At the PET-OMat-S (machine-learned potential) level, TaCrC2 (R-3m) shows a cell volume V (hexagonal axes, Z = 3) of 121.1 Å³ and a volume per atom of 10.09 Å³.
According to rigid-ion Morse (force field), GeSiO4 (No. 65) has a volume of the conventional unit cell of 106.4 Å³ and a number of formula units Z of 2.
According to DFT (PBEsol), Mo2Ga2C (P63/mmc) has a cell volume V of 142.0 Å³ and a number of formula units Z of 2.
At the DFT (PBEsol) level, ordered GaP0.5Sb0.5 (No. 160) shows a unit cell volume (hexagonal axes) of 290.2 Å³ and a number of atoms in the cell of 12.
According to DFT (PBEsol), wadsleyite (dimagnesium silicate) (No. 74) has a unit cell volume (Z = 8) of 540.8 Å³.
At the DFT (PBE) level, the calcium titanium manganese oxide Ca2TiMnO6 (No. 123) (remark: not the ground state) shows a unit cell volume (10 atoms) of 111.6 Å³ and a volume per atom of 11.16 Å³.
At the PBEsol+U level, the radium erbium molybdenum oxide Ra2ErMoO6 (No. 225) (remark: doubtful) shows a cell volume of 590.4 Å³ and a number of formula units Z of 4.
According to DFT (LDA), cadmium monoxide (No. 129) has a cell volume V of 48.05 Å³ and a number of formula units Z of 2.
At the hybrid DFT (HSE06) level, the Sr-Ni-Cu compound Sr2NiCu (No. 194) shows a cell volume V of 246.4 Å³ and a number of atoms in the cell of 8.
At the DFT (PBE) level, In6Te5Se4 (No. 157) shows a cell volume V of 510.0 Å³ and a number of formula units Z of 1.
According to PBE+D3, rocksalt zinc monoxide (No. 225) has a volume of the unit cell (8 atoms) of 79.80 Å³.
At the DFT (r2SCAN) level, the gold copper antimonide Au3Cu5Sb8 (No. 164) shows a cell volume of 334.3 Å³ and a number of atoms in the cell of 16.
At the r2SCAN+U level, the lead manganese niobium oxide Pb2MnNbO6 (No. 8) shows a volume of the conventional unit cell (Z = 2) of 262.2 Å³.
At the DFT (r2SCAN) level, the Ba-Cu-In compound BaCu3In2 (No. 63) shows a unit cell volume (24 atoms) of 520.1 Å³.
According to SOGGA11, the Cu-Rh-Pt-Al compound CuRhPt2Al4 (No. 99) has a cell volume V of 113.1 Å³ and a number of atoms in the cell of 8.
According to PBE+D3(BJ), ordered In0.5Ga0.5Se (No. 187) has a unit cell volume (8 atoms) of 215.1 Å³.
At the PET-OMat-S (machine-learned potential) level, Ga5As4Sb (No. 160) shows a unit-cell volume (hexagonal axes) of 751.3 Å³, a number of formula units Z of 3 and a volume per atom of 25.04 Å³.
According to DFT (PBEsol), RhCo (P-6m2) has a cell volume of 97.49 Å³, a number of atoms in the cell of 8 and a volume per atom of 12.19 Å³.
According to PET-MAD-S 1.6 (machine-learned potential), the yttrium platinum phosphide YPt3P (No. 99) has a volume of the unit cell (Z = 1) of 87.45 Å³.
At the rev-vdW-DF2 level, Cd3ZnSe4 (P-43m) shows a volume of the conventional unit cell of 222.8 Å³, a number of formula units Z of 1 and a volume per atom of 27.85 Å³.
At the r2SCAN+rVV10 level, C10H11MnO3 (No. 11) shows a conventional cell volume (Z = 2) of 470.0 Å³ and a volume per atom of 9.400 Å³.
According to DFT (PBEsol), the nickel zinc oxide Ni4ZnO5 (No. 12) (remark: not the ground state) has a volume of the conventional unit cell (20 atoms) of 180.7 Å³.
According to MACE-MPA-0+D3(BJ) (machine-learned potential), H2InI3Br2 (P1) has a unit cell volume of 269.9 Å³, a number of atoms in the cell of 8 and a volume per atom of 33.74 Å³.
According to r2SCAN+rVV10, Sr(OH)2 (Cm) has a volume of the conventional unit cell of 130.3 Å³, a number of atoms in the cell of 10 and a volume per atom of 13.03 Å³.
At the DFT (r2SCAN) level, the Pt-Fe compound PtFe (No. 166) shows a volume of the unit cell (hexagonal axes, Z = 3) of 83.97 Å³ and a volume per atom of 13.99 Å³.
According to DFT (PBEsol), InAl7N5AsP2 (No. 6) has a volume of the conventional unit cell (Z = 1) of 231.1 Å³ and a volume per atom of 14.44 Å³.
At the DFT (PBEsol) level, scandium orthoaluminate (No. 160) shows a cell volume V (hexagonal axes) of 155.5 Å³ and a number of atoms in the cell of 15.
At the HISS level, the Ca-Mg-La compound CaMg2La (No. 71) shows a cell volume V of 255.3 Å³, a number of formula units Z of 2 and a volume per atom of 31.91 Å³.
According to MACE-MPA-0+D3(BJ) (machine-learned potential), Hf3ZrSn2S4Se8 (No. 8) has a conventional cell volume of 855.1 Å³ and a number of formula units Z of 2.
According to PBE+U, LuGd3Mn2Ga6 (C2/m) has a unit-cell volume of 967.2 Å³ and a number of atoms in the cell of 48.
According to DFT (PBEsol), Ta4As3P (No. 5) has a unit cell volume of 267.0 Å³ and a number of formula units Z of 2.
According to DFT (PBEsol), the strontium calcium tin oxide Sr5CaSn2O2 (No. 139) has a unit cell volume (20 atoms) of 514.8 Å³.